Simulation summary

Calculations on LiCrP2S6 [No. 15] with r2SCAN+rVV10 yield a mh* at 17° from [10−1] of 2.9 m0, a hole effective mass along b of 6.8 m0 and a mh* at 13° from [101] of 8.1 m0.
Calculations on NaTlAc2Te4 [P2/m] with r2SCAN+rVV10 yield a hole effective mass along b of 0.30 m0, a mh* at 13° from [101] of 0.31 m0 and a mh* at 12° from [10−1] of 0.61 m0.
With r2SCAN+rVV10, we obtain for C10H9N3O2S [No. 2] a mh* (13° from b*) of 2.8 m0 and an effective mass of holes at 8° to the a-axis of 5.0 m0.
With r2SCAN+rVV10, we obtain for TlSeS [No. 5] an effective mass of holes at 13° to the a-axis of 0.25 m0, a hole effective mass along b of 0.51 m0 and a hole effective mass at 13° from the normal to the ab plane of 0.80 m0.
Calculations on C8H12Br4CuN6 [No. 14] with r2SCAN+rVV10 yield a mh* at 11° from [10−1] of 7.7 m0 and a mh* at 12° from [101] of 20 m0.
With DFT-r2SCAN, we obtain for BaZn2(AsO4)2 [No. 14] a mh* at 10° from [10−1] of 26 m0, a mh* at 14° from [101] of 32 m0 and a hole effective mass along b of 36 m0.
With DFT-r2SCAN, we obtain for KPtAgH6 [No. 149] a hole effective mass mh* in the (001) plane of 0.50 m0 and a hole effective mass along [001] of 3.8 m0.
Calculations on CuInF6 [No. 148] with DFT-r2SCAN yield a hole effective mass mh* in the (001) plane of 19 m0.